First-principles data

[r2SCAN with HSE06 band edges] W deposited on CdTe(110) (remark: this method failed a lab check: a barrier's change between two contacts on one III–V crystal; this method failed a lab check: a barrier's change between two nitrides or other such compounds on Si or Ge): electron barrier = -0.241 eV, hole barrier = 1.48 eV; vs observed: W on CdTe: Schottky barrier for holes = 1.05 eV
[r2SCAN+rVV10 with HSE06 band edges] cubic TiN(100)/rhombohedral KNdS2(10-14) stack (remark: this method failed a lab check: a barrier's change between two metals on one substrate; 4f levels left out): electron barrier = 0.275 eV, hole barrier = 2.80 eV